According to DFT-r2SCAN, HfZr3C2Te2 [P3m1] has a nearest-neighbour Hf–C distance of 2.33 Å, a nearest-neighbour Zr–C distance of 2.36 Å, a nearest-neighbour Hf–Te distance of 2.94 Å and a nearest-neighbour Zr–Te distance of 2.96 Å.